[r2SCAN meta-GGA] La3GaSe2 (Immm): work of adhesion to Ag(001) by r2SCAN = 1.20 J/m²